Calculated properties

1. cubic Na2O (Pn-3m, #224): GGA-PBE volume of the conventional unit cell 129.5 Å³, number of atoms in the cell 6
2. hexagonal CN2V3 (P63/mmc, #194): r²SCAN volume of the conventional unit cell 105.0 Å³, number of formula units Z 2
3. cubic AuPt (Pm-3m, #221): MACE-MPA-0 (machine-learned potential) volume of the conventional unit cell 33.91 Å³, number of atoms in the cell 2
4. hexagonal B2Ru3Y (P6/mmm, #191): PET-OMAD-S (machine-learned potential) volume of the conventional unit cell 77.01 Å³, number of formula units Z 1, volume per atom 12.84 Å³
5. Ga (Cmce): PBE+D3 volume of the conventional unit cell (8 atoms) 159.6 Å³
6. rhombohedral F6NaRu (R-3, #148): HSE (remark: doubtful: it relaxed to a cell whose proportions differ from the given one's by over 8%) volume of the conventional unit cell (hexagonal axes) 418.1 Å³, number of atoms in the cell 24, volume per atom 17.42 Å³
7. monoclinic Ga3In2P5 (Cm, #8): GGA-PBEsol volume of the conventional unit cell 441.6 Å³, number of formula units Z 2, volume per atom 22.08 Å³
8. rhombohedral AgCu16La15O48 (R32, #155): r2SCAN+U volume of the conventional unit cell (hexagonal axes, Z = 3) 2758 Å³, volume per atom 11.49 Å³